Computed values

Q: What does r²SCAN + SOC give for hole carriers in 4H-SiC?
A: The Seebeck coefficient at 600 K and a carrier concentration of 1e+18 cm⁻³ is 696 uV/K and the Seebeck coefficient at 600 K and a carrier concentration of 1e+19 cm⁻³ is 498 uV/K.

Task: estimate the r2SCAN result for a B_Si-Sn_Si pair in Si.
Answer: complex binding energy for (B_Si-Sn_Si)[1-] formed from B_Si[1-] + Sn_Si[0] (> 0 is attractive) 0.18 eV